Calculated properties

BaSr2Zn4 [Immm, orthorhombic], (100)-oriented surface, 6.6 Å thick by DFT-r2SCAN -> average DOS within approximately ±0.2 eV of the Fermi level 0.774 states/eV per atom
Y3Rh2NiIn3 [P-62m] by DFT-PBEsol -> average DOS within approximately ±0.2 eV of the Fermi level 0.632 states/eV per atom
NiSi [Pmmn, orthorhombic] by MS-B86bl -> average DOS within approximately ±0.2 eV of the Fermi level 0.266 states/eV per atom, Fermi-surface average of vF 5.925 10⁵ m/s
Au5Zn3 [P4/mmm, tetragonal], at 5 GPa by optPBE-vdW -> average DOS within approximately ±0.2 eV of the Fermi level 0.245 states/eV per atom
SnGe [P3m1], at 4.5 GPa by r2SCAN-L -> average DOS within approximately ±0.2 eV of the Fermi level 0.126 states/eV per atom
TiIrNi2Ge2 [P4mm] by DFT-r2SCAN -> average DOS within approximately ±0.2 eV of the Fermi level 1.018 states/eV per atom, VRH shear modulus G 34.36 GPa, Young's modulus (Voigt–Reuss–Hill average) 97.34 GPa, single-crystal elastic constant C11 242.3 GPa, single-crystal elastic constant C12 149.9 GPa, single-crystal elastic constant C13 170.2 GPa
Ag2Al4Ni [R-3m, rhombohedral] by vdW-DF3-opt2 -> average DOS within approximately ±0.2 eV of the Fermi level 0.284 states/eV per atom
InNi8Sn2 [Immm, orthorhombic], (001)-oriented surface, 5.5 Å thick by DFT-PBEsol -> average DOS within approximately ±0.2 eV of the Fermi level 1.094 states/eV per atom